Simulation summary

Within r2SCAN+rVV10, Ag₃Na₄Br₈ (space group C2/m) is found to have an electrons per atom (filled shells, Ag 4d) of 9.8, a band centre from the Fermi level (filled shells, Ag 4d) of -2.70 eV, an electrons per atom (filled shells, Br 4p) of 5.6 and a band centre from the Fermi level (filled shells, Br 4p) of -2.12 eV.

Within DFT (r2SCAN), SnInY₄O (space group Cmcm) is found to have an electrons per atom (filled shells, Sn 5s) of 1.4, a band centre from the Fermi level (filled shells, Sn 5s) of -7.64 eV, an electrons per atom (filled shells, Sn 5p) of 3.3, a band centre from the Fermi level (filled shells, Sn 5p) of -2.19 eV, an electrons per atom (filled shells, O 2p) of 4.9 and a band centre from the Fermi level (filled shells, O 2p) of -6.08 eV.

SmMnSe₂O₆Cl (space group P1̄) was studied in r2SCAN+U, where its electrons per atom (filled shells, Sm 5d) equals 1.1, its band centre from the valence band top (filled shells, Sm 5d) equals -3.82 eV, its electrons per atom (filled shells, Mn 3d) equals 5.2, its band centre from the valence band top (filled shells, Mn 3d) equals -2.31 eV, its electrons per atom (filled shells, Se 4p) equals 2.1 and its band centre from the valence band top (filled shells, Se 4p) equals -5.44 eV.

Ba₃Te₂F₂ (space group C2/m) was studied in r2SCAN+rVV10, where its electrons per atom (filled shells, Ba 5p) equals 6.0, its band centre from the valence band top (filled shells, Ba 5p) equals -12.76 eV, its electrons per atom (filled shells, Te 5s) equals 1.9, its band centre from the valence band top (filled shells, Te 5s) equals -9.43 eV, its electrons per atom (filled shells, Te 5p) equals 5.3 and its band centre from the valence band top (filled shells, Te 5p) equals -1.11 eV.

Within DFT (r2SCAN), In₃PdRhTi₃ (space group P6̄) is found to have an electrons per atom (filled shells, In 5s) of 1.1, a band centre from the Fermi level (filled shells, In 5s) of -6.21 eV, an electrons per atom (filled shells, In 5p) of 2.4 and a band centre from the Fermi level (filled shells, In 5p) of -3.21 eV.

Al₄Ni₅Mn (space group P4/mmm) was studied in DFT (r2SCAN), where its electrons per atom (filled shells, Mn 3d) equals 5.6, its band centre from the Fermi level (filled shells, Mn 3d) equals -3.00 eV, its electrons per atom (filled shells, Ni 3d) equals 8.9, its band centre from the Fermi level (filled shells, Ni 3d) equals -2.45 eV, its electrons per atom (filled shells, Al 3p) equals 2.5 and its band centre from the Fermi level (filled shells, Al 3p) equals -4.55 eV.

CsRbP3 (space group Fmmm) was studied in r2SCAN+rVV10, where its electrons per atom (filled shells, Cs 5p) equals 6.0, its band centre from the valence band top (filled shells, Cs 5p) equals -9.68 eV, its electrons per atom (filled shells, Rb 4p) equals 6.0, its band centre from the valence band top (filled shells, Rb 4p) equals -11.86 eV, its electrons per atom (filled shells, P 3p) equals 3.8 and its band centre from the valence band top (filled shells, P 3p) equals -3.46 eV.

PtRbO₂ (space group Cmcm) was studied in DFT (r2SCAN), where its electrons per atom (filled shells, Rb 4p) equals 6.0, its band centre from the valence band top (filled shells, Rb 4p) equals -10.41 eV, its electrons per atom (filled shells, Pt 5d) equals 8.0, its band centre from the valence band top (filled shells, Pt 5d) equals -2.84 eV, its electrons per atom (filled shells, O 2p) equals 4.9 and its band centre from the valence band top (filled shells, O 2p) equals -3.71 eV.

TiMnLaCaO₆ (space group Pc) was studied in r2SCAN+U, where its electrons per atom (filled shells, Ti 3d) equals 1.9, its band centre from the valence band top (filled shells, Ti 3d) equals -4.54 eV, its electrons per atom (filled shells, O 2p) equals 5.0 and its band centre from the valence band top (filled shells, O 2p) equals -3.61 eV.

Within DFT (r2SCAN), ZnMnMg₁₄ (space group Amm2) is found to have an electrons per atom (filled shells, Mn 3d) of 5.6, a band centre from the Fermi level (filled shells, Mn 3d) of -3.51 eV, an electrons per atom (filled shells, Zn 3d) of 10 and a band centre from the Fermi level (filled shells, Zn 3d) of -7.36 eV.

Within DFT (r2SCAN), ordered NiSn₀.₅Ge₀.₅ (space group Pbcm) is found to have an electrons per atom (filled shells, Ge 4s) of 1.5, a band centre from the Fermi level (filled shells, Ge 4s) of -9.01 eV, an electrons per atom (filled shells, Ge 4p) of 2.9 and a band centre from the Fermi level (filled shells, Ge 4p) of -3.81 eV.

Cu₂RhMg₆ (space group P3̄m1) was studied in DFT (r2SCAN), where its electrons per atom (filled shells, Rh 4d) equals 9.0, its band centre from the Fermi level (filled shells, Rh 4d) equals -2.01 eV, its electrons per atom (filled shells, Cu 3d) equals 9.9 and its band centre from the Fermi level (filled shells, Cu 3d) equals -3.10 eV.

Within DFT (r2SCAN), AlZn₄Au₃Sr₂ (space group P4̄m2) is found to have an electrons per atom (filled shells, Au 5d) of 9.8, a band centre from the Fermi level (filled shells, Au 5d) of -4.91 eV, an electrons per atom (filled shells, Zn 3d) of 10, a band centre from the Fermi level (filled shells, Zn 3d) of -7.52 eV, an electrons per atom (filled shells, Al 3p) of 3.1 and a band centre from the Fermi level (filled shells, Al 3p) of -2.60 eV.

VMnRh4Ga2 (space group P4/mmm) was studied in DFT (r2SCAN), where its electrons per atom (filled shells, Ga 4s) equals 1.2, its band centre from the Fermi level (filled shells, Ga 4s) equals -7.63 eV, its electrons per atom (filled shells, Ga 4p) equals 2.3 and its band centre from the Fermi level (filled shells, Ga 4p) equals -4.12 eV.

In₂PdLa₅ (space group Pbam) was studied in DFT (r2SCAN), where its electrons per atom (filled shells, La 5d) equals 2.1, its band centre from the Fermi level (filled shells, La 5d) equals -1.40 eV, its electrons per atom (filled shells, La 4f) equals 0.1, its band centre from the Fermi level (filled shells, La 4f) equals -1.15 eV, its electrons per atom (filled shells, Pd 4d) equals 9.2 and its band centre from the Fermi level (filled shells, Pd 4d) equals -3.58 eV.

Within r2SCAN+rVV10, C₁₃H₁₄N₄OS (space group P2₁) is found to have an electrons per atom (filled shells, C 2p) of 2.7, a band centre from the valence band top (filled shells, C 2p) of -5.38 eV, an electrons per atom (filled shells, H 1s) of 0.7, a band centre from the valence band top (filled shells, H 1s) of -5.86 eV, an electrons per atom (filled shells, O 2p) of 4.7 and a band centre from the valence band top (filled shells, O 2p) of -3.17 eV.

Within DFT (r2SCAN), Y3Co8Ni (space group R-3m) is found to have an electrons per atom (filled shells, Y 4d) of 2.3, a band centre from the Fermi level (filled shells, Y 4d) of -2.49 eV, an electrons per atom (filled shells, Co 3d) of 7.8, a band centre from the Fermi level (filled shells, Co 3d) of -2.53 eV, an electrons per atom (filled shells, Ni 3d) of 8.8 and a band centre from the Fermi level (filled shells, Ni 3d) of -2.09 eV.

Within DFT (r2SCAN), Zr₃Hf₂YN₆ (space group C2/m) is found to have an electrons per atom (filled shells, Y 4d) of 1.7, a band centre from the Fermi level (filled shells, Y 4d) of -4.30 eV, an electrons per atom (filled shells, Hf 5d) of 2.3, a band centre from the Fermi level (filled shells, Hf 5d) of -4.77 eV, an electrons per atom (filled shells, Zr 4d) of 2.5 and a band centre from the Fermi level (filled shells, Zr 4d) of -4.11 eV.

BiSnAg₂ (space group Pbcm) was studied in r2SCAN+rVV10, where its electrons per atom (filled shells, Bi 6s) equals 1.9, its band centre from the Fermi level (filled shells, Bi 6s) equals -10.98 eV, its electrons per atom (filled shells, Bi 6p) equals 3.4 and its band centre from the Fermi level (filled shells, Bi 6p) equals -2.83 eV.

Within DFT (r2SCAN), In4Sn3O12 (space group P1) is found to have an electrons per atom (filled shells, Sn 5p) of 0.9, a band centre from the valence band top (filled shells, Sn 5p) of -3.45 eV, an electrons per atom (filled shells, O 2p) of 5.0 and a band centre from the valence band top (filled shells, O 2p) of -2.04 eV.

In₂ZnAg (space group R3̄m) was studied in DFT (r2SCAN), where its electrons per atom (filled shells, Ag 4d) equals 9.8, its band centre from the Fermi level (filled shells, Ag 4d) equals -5.15 eV, its electrons per atom (filled shells, Zn 3d) equals 10, its band centre from the Fermi level (filled shells, Zn 3d) equals -7.65 eV, its electrons per atom (filled shells, In 5s) equals 1.4 and its band centre from the Fermi level (filled shells, In 5s) equals -5.31 eV.

Within DFT (r2SCAN), Zr₂CSe (space group R3m) is found to have an electrons per atom (filled shells, Zr 4d) of 2.9, a band centre from the Fermi level (filled shells, Zr 4d) of -3.55 eV, an electrons per atom (filled shells, C 2p) of 3.3, a band centre from the Fermi level (filled shells, C 2p) of -3.64 eV, an electrons per atom (filled shells, Se 4p) of 4.6 and a band centre from the Fermi level (filled shells, Se 4p) of -4.86 eV.

Within r2SCAN+rVV10, In₂LaSb₂ (space group Cmcm) is found to have an electrons per atom (filled shells, La 5d) of 2.2, a band centre from the Fermi level (filled shells, La 5d) of -2.58 eV, an electrons per atom (filled shells, La 4f) of 0.2, a band centre from the Fermi level (filled shells, La 4f) of -1.49 eV, an electrons per atom (filled shells, In 5s) of 1.3 and a band centre from the Fermi level (filled shells, In 5s) of -4.57 eV.

AlPd₂MgLa (space group P4/nmm) was studied in DFT (r2SCAN), where its electrons per atom (filled shells, La 5d) equals 2.1, its band centre from the Fermi level (filled shells, La 5d) equals -2.26 eV, its electrons per atom (filled shells, La 4f) equals 0.2, its band centre from the Fermi level (filled shells, La 4f) equals -1.95 eV, its electrons per atom (filled shells, Pd 4d) equals 9.4 and its band centre from the Fermi level (filled shells, Pd 4d) equals -3.49 eV.

PuHgAc₂O₈ (space group P2/m) was studied in DFT (r2SCAN), where its electrons per atom (filled shells, Pu 6d) equals 1.6, its band centre from the valence band top (filled shells, Pu 6d) equals -3.68 eV, its electrons per atom (filled shells, Pu 5f) equals 4.7, its band centre from the valence band top (filled shells, Pu 5f) equals -2.24 eV, its electrons per atom (filled shells, O 2p) equals 4.6 and its band centre from the valence band top (filled shells, O 2p) equals -2.02 eV.

Within r2SCAN+U, Fe₃NaO₅ (space group Pnnm) is found to have an electrons per atom (filled shells, Fe 3d) of 5.7, a band centre from the valence band top (filled shells, Fe 3d) of -6.22 eV, an electrons per atom (filled shells, O 2p) of 5.2 and a band centre from the valence band top (filled shells, O 2p) of -3.46 eV.

Pb₂SrBaO₆ (space group Pmc2₁) was studied in DFT (r2SCAN), where its electrons per atom (filled shells, Ba 5p) equals 5.9, its band centre from the valence band top (filled shells, Ba 5p) equals -10.11 eV, its electrons per atom (filled shells, Pb 6s) equals 0.9, its band centre from the valence band top (filled shells, Pb 6s) equals -6.69 eV, its electrons per atom (filled shells, Pb 6p) equals 0.9 and its band centre from the valence band top (filled shells, Pb 6p) equals -2.93 eV.

Ba4GaAl3 (space group Pmm2) was studied in DFT (r2SCAN), where its electrons per atom (filled shells, Al 3p) equals 2.8 and its band centre from the Fermi level (filled shells, Al 3p) equals -1.48 eV.

MnRu₂Ge (space group Fm3̄m) was studied in DFT (r2SCAN), where its electrons per atom (filled shells, Ge 4p) equals 2.8 and its band centre from the Fermi level (filled shells, Ge 4p) equals -4.68 eV.

Au₆CuCa₃Ge₄ (space group Imm2) was studied in DFT (r2SCAN), where its electrons per atom (filled shells, Ge 4p) equals 3.3 and its band centre from the Fermi level (filled shells, Ge 4p) equals -3.31 eV.

Within DFT (r2SCAN), LiO₈ (space group R3̄m) is found to have an electrons per atom (filled shells, O 2p) of 3.9 and a band centre from the Fermi level (filled shells, O 2p) of -6.23 eV.

NiPdIrO6 (space group P-31c) was studied in r2SCAN+U, where its electrons per atom (filled shells, Ni 3d) equals 8.1, its band centre from the valence band top (filled shells, Ni 3d) equals -3.30 eV, its electrons per atom (filled shells, Pd 4d) equals 7.8, its band centre from the valence band top (filled shells, Pd 4d) equals -4.21 eV, its electrons per atom (filled shells, Ir 5d) equals 6.1 and its band centre from the valence band top (filled shells, Ir 5d) equals -4.93 eV.